Ca5Mn4O9 in Cm, no. 8, at T = 300 K by r2SCAN+U => median mean free path (MFP) of heat-conducting phonons 26 nm, median group speed of heat-conducting phonon modes 4.1 km/s, median relaxation time of heat-carrying phonons 5.9 ps
Mg6ZnMnO8 in P4/mmm, no. 123, at T = 600 K by r2SCAN+U => median mean free path (MFP) of heat-conducting phonons 63 nm, median group speed of heat-conducting phonon modes 5.3 km/s, median relaxation time of heat-carrying phonons 14 ps
defect chalcopyrite zinc aluminum telluride, at T = 300 K by r2SCAN+rVV10 => median mean free path (MFP) of heat-conducting phonons 94 nm, median group speed of heat-conducting phonon modes 1.9 km/s, median relaxation time of heat-carrying phonons 45 ps
InPO4 in Pnma, at 600 K by r²SCAN => median mean free path (MFP) of heat-conducting phonons 11 nm, median group speed of heat-conducting phonon modes 2.9 km/s, median relaxation time of heat-carrying phonons 3.3 ps
orthorhombic perovskite calcium iridate, at T = 600 K by r²SCAN => median mean free path (MFP) of heat-conducting phonons 14 nm, median group speed of heat-conducting phonon modes 2.9 km/s, median relaxation time of heat-carrying phonons 4.4 ps
Sr3Al2P4 in Pnnm, no. 58, at T = 300 K by r2SCAN+rVV10 => median mean free path (MFP) of heat-conducting phonons 44 nm, median group speed of heat-conducting phonon modes 2.7 km/s, median relaxation time of heat-carrying phonons 14 ps
Mg2CrV3O8 in R-3, no. 148, at T = 600 K by r2SCAN+U => median mean free path (MFP) of heat-conducting phonons 58 nm, median group speed of heat-conducting phonon modes 4.1 km/s, median relaxation time of heat-carrying phonons 10 ps
AgCuCdGeSe4 in I-4, no. 82, at T = 300 K by r2SCAN+rVV10 => median mean free path (MFP) of heat-conducting phonons 19 nm, median group speed of heat-conducting phonon modes 1.7 km/s, median relaxation time of heat-carrying phonons 11 ps
MgCr4Se8 in F-43m, no. 216, at T = 600 K by r²SCAN => median mean free path (MFP) of heat-conducting phonons 28 nm, median group speed of heat-conducting phonon modes 1.8 km/s, median relaxation time of heat-carrying phonons 13 ps
vanadium(II) oxide in Pmmn, no. 59, at T = 600 K by r2SCAN+U => median mean free path (MFP) of heat-conducting phonons 29 nm, median group speed of heat-conducting phonon modes 3.6 km/s, median relaxation time of heat-carrying phonons 6.4 ps
AlCr4S8 in F-43m, no. 216, at T = 300 K by r²SCAN => median mean free path (MFP) of heat-conducting phonons 48 nm, median group speed of heat-conducting phonon modes 2.9 km/s, median relaxation time of heat-carrying phonons 13 ps
Y3AlVS7 in P6_3, no. 173, at T = 300 K by r²SCAN => median mean free path (MFP) of heat-conducting phonons 38 nm, median group speed of heat-conducting phonon modes 2.8 km/s, median relaxation time of heat-carrying phonons 9.9 ps
La2RhCuAs2O2 in P-4m2, no. 115, at T = 300 K by r²SCAN => median mean free path (MFP) of heat-conducting phonons 5.2 nm, median group speed of heat-conducting phonon modes 2.2 km/s, median relaxation time of heat-carrying phonons 2.3 ps
orthorhombic magnesium germanium nitride in Pna2_1, no. 33, at T = 600 K by r²SCAN => median mean free path (MFP) of heat-conducting phonons 99 nm, median group speed of heat-conducting phonon modes 4.2 km/s, median relaxation time of heat-carrying phonons 21 ps
NaErGeO4 in Pnma, at 600 K by r²SCAN => median mean free path (MFP) of heat-conducting phonons 17 nm, median group speed of heat-conducting phonon modes 2.6 km/s, median relaxation time of heat-carrying phonons 5.8 ps
LiCrSnS4 in Imma, no. 74, at T = 300 K by r²SCAN => median mean free path (MFP) of heat-conducting phonons 120 nm, median group speed of heat-conducting phonon modes 2.8 km/s, median relaxation time of heat-carrying phonons 39 ps
orthorhombic YFO, at T = 600 K by r2SCAN+U => median mean free path (MFP) of heat-conducting phonons 17 nm, median group speed of heat-conducting phonon modes 3.5 km/s, median relaxation time of heat-carrying phonons 4.2 ps
Cs2AgNbSe4 in Fddd, no. 70, at T = 300 K by r2SCAN+rVV10 => median mean free path (MFP) of heat-conducting phonons 9.2 nm, median group speed of heat-conducting phonon modes 1.3 km/s, median relaxation time of heat-carrying phonons 7.8 ps
lithium vanadium diphosphate in P2_1, no. 4, at T = 300 K by r2SCAN+U => median mean free path (MFP) of heat-conducting phonons 54 nm, median group speed of heat-conducting phonon modes 3.6 km/s, median relaxation time of heat-carrying phonons 13 ps
AgMg2InTe4 in I-42m, no. 121, at T = 300 K by r2SCAN+rVV10 => median mean free path (MFP) of heat-conducting phonons 78 nm, median group speed of heat-conducting phonon modes 1.6 km/s, median relaxation time of heat-carrying phonons 48 ps
barium metasilicate in C2/c, no. 15, at T = 300 K by r²SCAN => median mean free path (MFP) of heat-conducting phonons 43 nm, median group speed of heat-conducting phonon modes 2.6 km/s, median relaxation time of heat-carrying phonons 12 ps
Sm2ZrS5 in Pnma, no. 62, at T = 600 K by r²SCAN => median mean free path (MFP) of heat-conducting phonons 23 nm, median group speed of heat-conducting phonon modes 2.7 km/s, median relaxation time of heat-carrying phonons 6.6 ps
Ba2SrIn2As4 in C2/m, at 300 K by r2SCAN+rVV10 => median mean free path (MFP) of heat-conducting phonons 23 nm, median group speed of heat-conducting phonon modes 1.8 km/s, median relaxation time of heat-carrying phonons 12 ps
Fe2SeS3 in Pm, no. 6, at T = 600 K by r²SCAN => median mean free path (MFP) of heat-conducting phonons 23 nm, median group speed of heat-conducting phonon modes 3.8 km/s, median relaxation time of heat-carrying phonons 5.9 ps
Sr3GeO5 in P4/ncc, no. 130, at T = 600 K by r²SCAN => median mean free path (MFP) of heat-conducting phonons 3.7 nm, median group speed of heat-conducting phonon modes 2.2 km/s, median relaxation time of heat-carrying phonons 1.7 ps
KGa(SeO3)2 in Pnma, no. 62, at T = 600 K by r²SCAN => median mean free path (MFP) of heat-conducting phonons 5.7 nm, median group speed of heat-conducting phonon modes 2.4 km/s, median relaxation time of heat-carrying phonons 2.1 ps
NbSiO4 in I4_1/amd, no. 141, at T = 600 K by r²SCAN => median mean free path (MFP) of heat-conducting phonons 24 nm, median group speed of heat-conducting phonon modes 4.5 km/s, median relaxation time of heat-carrying phonons 4.7 ps
La3ScS6 in Pnnm, no. 58, at T = 300 K by r²SCAN => median mean free path (MFP) of heat-conducting phonons 21 nm, median group speed of heat-conducting phonon modes 2.4 km/s, median relaxation time of heat-carrying phonons 8.3 ps
half-Heusler YAuSn in F-43m, at 300 K by r²SCAN => median mean free path (MFP) of heat-conducting phonons 78 nm, median group speed of heat-conducting phonon modes 2.1 km/s, median relaxation time of heat-carrying phonons 31 ps
MnV3S8 in P6_3mc, no. 186, at T = 300 K by r²SCAN => median mean free path (MFP) of heat-conducting phonons 57 nm, median group speed of heat-conducting phonon modes 3.0 km/s, median relaxation time of heat-carrying phonons 15 ps
Ga2O(PO4) in P-1, no. 2, at T = 600 K by r²SCAN => median mean free path (MFP) of heat-conducting phonons 2.3 nm, median group speed of heat-conducting phonon modes 3.2 km/s, median relaxation time of heat-carrying phonons 0.81 ps
IrWO6 in P21/c, at 300 K by r²SCAN => median mean free path (MFP) of heat-conducting phonons 18 nm, median group speed of heat-conducting phonon modes 4.3 km/s, median relaxation time of heat-carrying phonons 4.0 ps